Computed values

Formula, Space group, System, Method, Remark, Result
Nb2 Pd1, #129, -, TPSS, -, density of electronic states g(E) within roughly 0.2 eV on either side of the Fermi level 0.846 states/eV per atom
Hf1 Mg1 Pd1 Zr1, #99, "(110) slab, 13.8 Å thick film", HSE06, -, density of electronic states g(E) within roughly 0.2 eV on either side of the Fermi level 0.629 states/eV per atom
ordered WGe0.5Si1.5, #5, -, r²SCAN, -, density of electronic states g(E) within roughly 0.2 eV on either side of the Fermi level 0.308 states/eV per atom; orientationally averaged unscreened plasma frequency 2.922 eV; (ρλ)_avg over directions 25.48 10⁻¹⁶ Ω m²
Au1 Co2 Zr2, #71, -, r²SCAN+SOC, "doubtful: the cells may be in different spin or electronic states, so their differences needn't come from the stated change", density of electronic states g(E) within roughly 0.2 eV on either side of the Fermi level 0.550 states/eV per atom
Ir3 Ti4 W1, #139, -, WC, -, density of electronic states g(E) within roughly 0.2 eV on either side of the Fermi level 0.553 states/eV per atom
Ag2 Tl1, #8, -, PBEsol, -, density of electronic states g(E) within roughly 0.2 eV on either side of the Fermi level 0.371 states/eV per atom
Ta4ZnC2S, P-6m2, -, PBEsol, -, density of electronic states g(E) within roughly 0.2 eV on either side of the Fermi level 0.440 states/eV per atom; G_Hill 117.9 GPa; Hill-averaged Young's modulus 296.8 GPa; C11 369.1 GPa; C12 97.46 GPa; C13 156.0 GPa
Ag4 Au3, -, "(001) slab, ca. 12 Å thick, outermost silver exchanged for mercury", r²SCAN, -, density of electronic states g(E) within roughly 0.2 eV on either side of the Fermi level 0.260 states/eV per atom
Ni1 Si1, #225, -, HSE06, -, density of electronic states g(E) within roughly 0.2 eV on either side of the Fermi level 0.494 states/eV per atom; average electron speed at the Fermi level 9.692 10⁵ m/s
Al1 Co2 Ni1 Pt2, #99, "(110) slab, 3.8 Å thick film", HSE06, -, density of electronic states g(E) within roughly 0.2 eV on either side of the Fermi level 0.244 states/eV per atom; largest atomic spin magnetic moment 2.594 Bohr magnetons
ordered Ba0.5Ca0.5Au, #123, "(110) slab, 10.6 Å thick film", PBEsol, doubtful, density of electronic states g(E) within roughly 0.2 eV on either side of the Fermi level 0.683 states/eV per atom
Cu4 Fe1 S4, #121, under an applied pressure of 4.5 GPa, rVV10+SOC, -, density of electronic states g(E) within roughly 0.2 eV on either side of the Fermi level 0.358 states/eV per atom; largest atomic spin magnetic moment 2.876 Bohr magnetons; highest atom-resolved orbital moment mL in absolute value 0.016 Bohr magnetons
Au1 In1 Zr1, #186, "(11-20) slab, 9.1 Å thick film", r²SCAN+SOC, -, density of electronic states g(E) within roughly 0.2 eV on either side of the Fermi level 0.813 states/eV per atom
ScCoFeGe2, I-4m2, -, LDA, -, density of electronic states g(E) within roughly 0.2 eV on either side of the Fermi level 0.617 states/eV per atom
Ag1 Co4 Nb2 W1, #47, -3% strain applied along the [100] axis, r²SCAN, -, density of electronic states g(E) within roughly 0.2 eV on either side of the Fermi level 0.861 states/eV per atom; E_strain 5.921 meV atom⁻¹; uniaxial normal stress (compression negative) -4.456 GPa
ordered Ge0.8Si0.2C, #160, under an applied pressure of 8 GPa, r²SCAN+rVV10, -, density of electronic states g(E) within roughly 0.2 eV on either side of the Fermi level 0.163 states/eV per atom
MgZrNi4, F-43m, -, HSE06, -, density of electronic states g(E) within roughly 0.2 eV on either side of the Fermi level 0.420 states/eV per atom; G_Hill 69.95 GPa; Hill-averaged Young's modulus 183.4 GPa; C11 230.4 GPa; C12 127.0 GPa; C44 85.66 GPa
AlGa, R-3m, "-1.5% biaxial strain in the (0001) plane, other dimensions held", r²SCAN, -, density of electronic states g(E) within roughly 0.2 eV on either side of the Fermi level 0.364 states/eV per atom; average electron speed at the Fermi level 15.03 10⁵ m/s; E_strain 4.225 meV atom⁻¹; avg. in-plane stress (+ = tension) -2.830 GPa
Mg1 Pt4 Sn2 Sr1, #166, +0.5% strain applied along the [0001] axis, v2-sregTM, -, density of electronic states g(E) within roughly 0.2 eV on either side of the Fermi level 0.354 states/eV per atom
3R-NbS2, #160, under an applied pressure of 2 GPa, vdW-DF-cx, -, density of electronic states g(E) within roughly 0.2 eV on either side of the Fermi level 0.903 states/eV per atom; average electron speed at the Fermi level 2.462 10⁵ m/s
Fe2 Mn1 Pt1, #139, lattice fixed to that of MnFe2Ni, r²SCAN, doubtful: it relaxed to a cell whose proportions differ from the given one's by over 8%, density of electronic states g(E) within roughly 0.2 eV on either side of the Fermi level 0.586 states/eV per atom; average electron speed at the Fermi level 4.683 10⁵ m/s; spin polarization ratio near the Fermi energy -38.72 %; largest atomic spin magnetic moment 3.404 Bohr magnetons
Cu2 Ni1 Sc3, #123, lattice fixed to that of Sc3NiZn2, MGGAC, -, density of electronic states g(E) within roughly 0.2 eV on either side of the Fermi level 0.696 states/eV per atom
Ir2PdGe3, P4/mmm, -, HSE12+SOC, -, density of electronic states g(E) within roughly 0.2 eV on either side of the Fermi level 0.377 states/eV per atom
Hg2 Mg4 Pd1, #166, -, PBEsol, -, density of electronic states g(E) within roughly 0.2 eV on either side of the Fermi level 0.306 states/eV per atom
Au5 Cu3, #107, under an applied pressure of 4 GPa, HSE06, -, density of electronic states g(E) within roughly 0.2 eV on either side of the Fermi level 0.223 states/eV per atom
V3MoC4, P4/mmm, on the lattice of V3CrC4, r²SCAN+rVV10, -, density of electronic states g(E) within roughly 0.2 eV on either side of the Fermi level 0.482 states/eV per atom
Ru4 V3 Zr1, #123, -, PBEsol+SOC, -, density of electronic states g(E) within roughly 0.2 eV on either side of the Fermi level 1.157 states/eV per atom; largest atomic spin magnetic moment 1.050 Bohr magnetons; highest atom-resolved orbital moment mL in absolute value 0.013 Bohr magnetons
Ag2LaSi2, P4/mmm, -, HSE06, -, density of electronic states g(E) within roughly 0.2 eV on either side of the Fermi level 0.340 states/eV per atom
Ge1 Ni4 Y1, #65, -, optB88-vdW, -, density of electronic states g(E) within roughly 0.2 eV on either side of the Fermi level 0.641 states/eV per atom
Co1 Ti2, #139, -1.2% strain applied along the [110] axis, r²SCAN, -, density of electronic states g(E) within roughly 0.2 eV on either side of the Fermi level 0.772 states/eV per atom; average electron speed at the Fermi level 3.343 10⁵ m/s; spin polarization ratio near the Fermi energy 2.74 %; largest atomic spin magnetic moment 1.227 Bohr magnetons; E_strain 1.311 meV atom⁻¹; uniaxial normal stress (compression negative) -1.949 GPa
Au4 Ni1 Y5, #123, -, r²SCAN+rVV10, -, density of electronic states g(E) within roughly 0.2 eV on either side of the Fermi level 0.595 states/eV per atom
Cd1 Cu2 O3, #65, -, PBEsol, -, density of electronic states g(E) within roughly 0.2 eV on either side of the Fermi level 0.314 states/eV per atom